At the HSE level, TaCoNiCu [Pmmm] (remark: doubtful: a missing or small moment may come from starting with too little spin, or none) shows a conventional cell volume of 49.21 Å³, a number of atoms in the cell of 4 and a volume per atom of 12.30 Å³. At the HISS level, tetragonal Ni$_2$CuAuSn$_8$ [No. 139] shows a cell volume (24 atoms) of 517.9 Å³. According to r²SCAN+rVV10, triclinic C$_{10}$H$_6$BrNO$_2$ [No. 2] has a cell volume V of 455.6 Å³ and a number of formula units Z of 2. According to GGA-PBE, rhombohedral FeMnO$_3$ [No. 148] has a conventional cell volume (hexagonal axes) of 299.8 Å³ and a number of atoms in the cell of 30. According to HSE, Ni3AuInBi [P-6m2] has a conventional cell volume of 98.26 Å³ and a number of atoms in the cell of 6. According to r²SCAN, monoclinic Na$_2$FeCrS$_4$ [No. 10] has a cell volume of 144.7 Å³, a number of atoms in the cell of 8 and a volume per atom of 18.09 Å³. At the r²SCAN+U level, orthorhombic Al$_3$VO$_6$ [No. 33] shows a unit cell volume of 376.0 Å³ and a number of atoms in the cell of 40. According to HSE, orthorhombic Au$_2$CuZrTe$_4$ [No. 42] has a unit-cell volume (Z = 4) of 976.8 Å³ and a volume per atom of 30.53 Å³.